| formula | method | remark | result |
|---|---|---|---|
| film of Ba3In2O6(001) on ScF3(100) | r2SCAN+rVV10 with HSE06 band edges | - | ΔEv (film relative to the substrate) 3.44 eV; ΔEc (film relative to the substrate) -3.24 eV |
| film of Pb2O3(100) on trigonal Si3N4(10-10) | r2SCAN+rVV10 with HSE06 band edges | - | ΔEv (film relative to the substrate) -1.04 eV; ΔEc (film relative to the substrate) -5.19 eV |
| C2/c Ba2ZnO3(010) on F-43m InP(110) | r2SCAN+rVV10 with HSE06 band edges | - | ΔEv (film relative to the substrate) -0.138 eV; ΔEc (film relative to the substrate) 2.95 eV |
| film of PbSe(100) on SrSe(100) | r2SCAN+rVV10 with HSE06 band edges | - | ΔEv (film relative to the substrate) 1.33 eV; ΔEc (film relative to the substrate) -1.30 eV |
| film of Cs2PtCl6(110) on Na2Te(110) | r2SCAN+rVV10 with HSE06 band edges | - | ΔEv (film relative to the substrate) -1.95 eV; ΔEc (film relative to the substrate) -1.52 eV |
| film of MgSiN2(010) on GaF3(01-12) | r2SCAN+rVV10 with HSE06 band edges | - | ΔEv (film relative to the substrate) 4.33 eV; ΔEc (film relative to the substrate) 2.15 eV |
| film of Ca4Bi2O(001) on Ba2ZnN2(001) | r2SCAN+rVV10 with HSE06 band edges | - | ΔEv (film relative to the substrate) 1.31 eV; ΔEc (film relative to the substrate) 1.05 eV |
| film of Rb2PtCl6(110) on c-BN(110) | r2SCAN+rVV10 with HSE06 band edges | - | ΔEv (film relative to the substrate) -0.49 eV; ΔEc (film relative to the substrate) -3.27 eV |
| film of Ag2BaSnSe4(001) on CuGaSe2(101) | r2SCAN+rVV10 with HSE06 band edges | - | ΔEv (film relative to the substrate) 0.553 eV; ΔEc (film relative to the substrate) 0.0618 eV |
| film of Ag2GeO3(001) on KAuO2(011) | r2SCAN+rVV10 with HSE06 band edges | - | ΔEv (film relative to the substrate) 0.63 eV; ΔEc (film relative to the substrate) -1.03 eV |
| film of InAs(110) on Ag3PO4(110) | r2SCAN+rVV10 with HSE06 band edges | - | ΔEv (film relative to the substrate) 0.820 eV; ΔEc (film relative to the substrate) -0.658 eV |
| film of ZnSe(100) on InGaAs2(001) [zincblende (100)], lattice match 3 | r2SCAN+rVV10 with HSE06 band edges | not checked against measurements | ΔEv (film relative to the substrate) -0.62 eV; ΔEc (film relative to the substrate) 1.16 eV |
| film of HgF2(111) on SnSe2(0001) | r2SCAN+rVV10 with HSE06 band edges | - | ΔEv (film relative to the substrate) -1.64 eV; ΔEc (film relative to the substrate) -0.426 eV |
| I-42d AgGaSe2(110) on I-42d AgAlSe2(110), fit 2 | HSE06 | not checked against measurements | ΔEv (film relative to the substrate) 0.29 eV; ΔEc (film relative to the substrate) -0.62 eV |
| film of ε-GaSe(0001) on FeSi(100) | r2SCAN+rVV10 with HSE06 band edges | - | ΔEv (film relative to the substrate) -0.363 eV; ΔEc (film relative to the substrate) -0.0382 eV |
| R-3c RhF3(0001) on P4/mmm Ca3BN3(110) | r2SCAN+rVV10 with HSE06 band edges | - | ΔEv (film relative to the substrate) -2.05 eV; ΔEc (film relative to the substrate) -0.142 eV |
| I-42d ZnGeP2(100) on Fm-3m BaSe(100) | r2SCAN+rVV10 with HSE06 band edges | - | ΔEv (film relative to the substrate) 1.10 eV; ΔEc (film relative to the substrate) 0.301 eV |
| P-4m2 HgCdTe2(001) [zincblende (100)] on I-42m Cu2CdSnTe4(001) | r2SCAN+rVV10 with HSE06 band edges | - | ΔEv (film relative to the substrate) 0.14 eV; ΔEc (film relative to the substrate) 0.06 eV |
| film of MoO3(100) on TiO2(112) [I41/amd] | r2SCAN+rVV10 with HSE06 band edges | - | ΔEv (film relative to the substrate) -1.78 eV; ΔEc (film relative to the substrate) -2.17 eV |
| film of Li2PdO2(001) on CdCl2(0001) | r2SCAN+rVV10 with HSE06 band edges | - | ΔEv (film relative to the substrate) 3.51 eV; ΔEc (film relative to the substrate) 1.90 eV |
| P63/mmc InSe(0001) on F-43m InP(111)B | r2SCAN+rVV10 with HSE06 band edges | - | ΔEv (film relative to the substrate) -0.91 eV; ΔEc (film relative to the substrate) -1.17 eV |
| film of BiTaO4(010) on c-BN(110) | r2SCAN+rVV10 with HSE06 band edges | - | ΔEv (film relative to the substrate) 1.92 eV; ΔEc (film relative to the substrate) 0.34 eV |
| film of monoclinic ZrO2(111) on Rb2HgO2(001) | r2SCAN+rVV10 with HSE06 band edges | - | ΔEv (film relative to the substrate) -3.67 eV; ΔEc (film relative to the substrate) -1.86 eV |
| film of InSb(110) on SrAl4O7(001) | r2SCAN+rVV10 with HSE06 band edges | - | ΔEv (film relative to the substrate) 2.99 eV; ΔEc (film relative to the substrate) -2.51 eV |
| Cmce Bi2TeO6(010) on F-43m AlP(100) | r2SCAN+rVV10 with HSE06 band edges | - | ΔEv (film relative to the substrate) -2.12 eV; ΔEc (film relative to the substrate) -1.42 eV |
| film of CaF2(111) on TeO2(110) | r2SCAN+rVV10 with HSE06 band edges | - | ΔEv (film relative to the substrate) -3.04 eV; ΔEc (film relative to the substrate) 2.32 eV |
| film of HgI2(001) on PbSe(100) | r2SCAN+rVV10 with HSE06 band edges | - | ΔEv (film relative to the substrate) -1.63 eV |
| film of CdGeAs2(101) on MgSiAs2(101), lattice match 2 | r2SCAN+rVV10 | not checked against measurements | ΔEv (film relative to the substrate) 0.56 eV; ΔEc (film relative to the substrate) -0.76 eV |
| F-43m InAs(110) on Fm-3m SrO(100) | r2SCAN+rVV10 with HSE06 band edges | - | ΔEv (film relative to the substrate) 1.34 eV; ΔEc (film relative to the substrate) -3.14 eV |
| film of tetragonal HfO2(001) on KF(100) | r2SCAN+rVV10 with HSE06 band edges | - | ΔEv (film relative to the substrate) 1.81 eV; ΔEc (film relative to the substrate) -0.28 eV |
| P-4m2 InGaP2(100) [zincblende (110)] on I-42d CdSnP2(110) | r2SCAN+rVV10 with dielectric-dependent hybrid r2SCAN band edges | not checked against measurements | ΔEv (film relative to the substrate) -0.07 eV; ΔEc (film relative to the substrate) 0.54 eV |
| Cmc21 Si2N2O(010) on P-4m2 HgCdTe2(001) [zincblende (100)] | r2SCAN+rVV10 with HSE06 band edges | - | ΔEv (film relative to the substrate) -1.51 eV; ΔEc (film relative to the substrate) 4.71 eV |